r2SCAN with HSE06 band edges predicts that ZrC on Ge(001) (remark: this method failed its lab check) has a Schottky barrier Φn of 0.36 eV and a Schottky barrier Φp of 0.29 eV.

r2SCAN+U gives Fe3TiSb2(PO4)6 (P1, triclinic) a net magnetization of 0.098 T.